First-principles data

r2SCAN+rVV10 gives Be7 Hg32 Se40 Tc1 in #81 a conventional cell volume of 2103 Å³ and a number of formula units Z of 1.
DFT (r2SCAN) gives Pt1 Ta4 Zn2 in #71 a volume of the unit cell of 229.7 Å³ and a number of formula units Z of 2.
DFT (PBE) predicts that C2 Mo1 Ti1 in #166 has a cell volume (hexagonal axes, Z = 3) of 122.7 Å³.
EAM (force field) gives Co4FePt3 in I4/mmm a unit cell volume (Z = 2) of 196.6 Å³.
r2SCANh gives Li2 Se2 Sn2 Te1 in #166 a cell volume V (hexagonal axes) of 526.9 Å³, a number of atoms in the cell of 21 and a volume per atom of 25.09 Å³.
PET-OMat-S (machine-learned potential) predicts that Co1 Ni1 in #12 has a cell volume V (8 atoms) of 86.35 Å³ and a volume per atom of 10.79 Å³.
DFT (r2SCAN) predicts that Sn3 Tl7 in #12 has a unit cell volume (20 atoms) of 591.9 Å³.
DFT (PBEsol) gives ordered Mg0.25Hg0.5Zn0.25Te in #160 a conventional cell volume (hexagonal axes) of 780.3 Å³ and a number of atoms in the cell of 24.
AM05 predicts that Mo4 N3 in #139 has a unit-cell volume (Z = 2) of 149.7 Å³.
DFT (PBEsol) gives Mn3 Mo1 O6 in #148 a cell volume (hexagonal axes) of 639.8 Å³ and a number of atoms in the cell of 60.
DFT (r2SCAN) gives Al3 Ge2 Y3 in #63 a unit cell volume of 704.3 Å³ and a number of atoms in the cell of 32.
hybrid DFT (HSE06) gives Ag2 Ge1 Hg1 S4 in #121 a cell volume (16 atoms) of 373.6 Å³ and a volume per atom of 23.35 Å³.
SevenNet-l3i5 (machine-learned potential) predicts that Ba1 Ca1 Eu4 in #123 has a unit cell volume of 281.3 Å³ and a number of formula units Z of 1.
SevenNet-l3i5 (machine-learned potential) gives Al1 Sn5 Zn6 Zr4 in #69 a unit-cell volume (64 atoms) of 1240 Å³.
DFT (r2SCAN) gives Dy1 In1 Mg1 in #189 a unit-cell volume (Z = 3) of 226.3 Å³ and a volume per atom of 25.15 Å³.
DFT (LDA) predicts that HfSnI8 in P2 has a volume of the unit cell of 373.9 Å³ and a number of atoms in the cell of 10.
DFT (r2SCAN) predicts that Ge1 Ir1 Mg1 in #129 has a unit cell volume of 103.3 Å³, a number of atoms in the cell of 6 and a volume per atom of 17.21 Å³.
DFT (PBE) gives Br1 Re3 S4 in #2 a unit cell volume of 400.2 Å³ and a number of formula units Z of 2.
r2SCAN+rVV10 predicts that Br8 Ga2 Ru1 in #12 has a conventional cell volume of 639.5 Å³, a number of formula units Z of 2 and a volume per atom of 29.07 Å³.
rev-vdW-DF2 gives Hf2 S4 Se6 Sn3 in #156 a unit-cell volume of 368.1 Å³ and a number of formula units Z of 1.
DFT (r2SCAN) gives La5Pb3C in P63/mcm a volume of the unit cell (18 atoms) of 560.9 Å³.
SevenNet-0 (machine-learned potential) predicts that InScTi2Ag2 in I4mm has a volume of the unit cell (Z = 4) of 464.9 Å³.
hybrid DFT (HSE06) gives Bi1 Ge1 V1 in #107 a cell volume V (6 atoms) of 113.9 Å³.
r2SCAN+U gives KMo2O6 in P4/m a unit-cell volume of 581.0 Å³, a number of formula units Z of 5 and a volume per atom of 12.91 Å³.